Formula, Space group, Functional, Result
NbAg2, P6/mmm, r2SCAN, unit cell volume (3 atoms) 51.40 Å³
ScZrMnCo, P4mm, PBEsol, volume of the unit cell 61.13 Å³; number of formula units Z 1
K2AgAuZrS4, C222, PBEsol, unit-cell volume (18 atoms) 452.5 Å³
Sc2Ti2Ir3, R-3m, PBEsol, cell volume V (hexagonal axes) 359.3 Å³; number of formula units Z 3